When ordered Mg₀.₅Zn₀.₅Te (P6₃mc, hexagonal) is calculated with PBEsol, the formation energy is -0.59 eV per atom.
When RbLaF4 (I41/amd) is calculated with PBEsol, the formation energy is -3.69 eV per atom.
We ran r²SCAN+rVV10 on TiFe₂BeP (P4/nmm, tetragonal) and found that its formation energy is -0.61 eV per atom.
We ran r²SCAN on MnCoAs (Pnma) and found that its formation energy is -0.28 eV per atom.
When LuFe₄Ge₂ (Pnnm, orthorhombic) is calculated with r²SCAN, the formation energy is -0.28 eV per atom.
When Hf₂ZrSiO₈ (I-4m2, tetragonal) is calculated with RPBE (remark: doubtful: it includes the strain energy of another functional's geometry), the formation energy is -2.91 eV per atom.
We ran r²SCAN+rVV10 on Ag₂SnTe₃ (C2/m, monoclinic) and found that its formation energy is -0.14 eV per atom.
When TlInSiS4 (I222) is calculated with r²SCAN+rVV10, the formation energy is -0.72 eV per atom.
We ran r²SCAN+rVV10 on Bi2Th3O8I2 (R-3m) and found that its formation energy is -2.93 eV per atom.
When Sr₂CdGe₃N₆ (I-42d, tetragonal) (without spin polarization) is calculated with r²SCAN+rVV10, the formation energy is -0.54 eV per atom.
We ran r²SCAN on H₅O₂F (P2₁, monoclinic) and found that its formation energy is -1.21 eV per atom.
We ran r²SCAN+U on LiCrGe₂O₆ (Cm, monoclinic) and found that its formation energy is -2.09 eV per atom.